DFT results

* IrYRa$_2$O$_6$ in Fm$\bar{3}$m: r²SCAN Curie temperature 270 K, mean field temperature 344 K, Curie Weiss temperature 344 K, magnon bandwidth 123 meV
* Ru$_3$CuO$_{12}$ in R3c: r²SCAN Curie temperature 52 K, mean field temperature 94 K
* La5GaBi2 in Pbam: r²SCAN Curie temperature 359 K, mean field temperature 538 K, Curie Weiss temperature 537 K, magnon bandwidth 489 meV
* MgMn$_2$P$_2$O$_8$ in P1: r²SCAN+U Curie temperature 21 K, mean field temperature 37 K, Curie Weiss temperature -41 K, magnon bandwidth 4.1 meV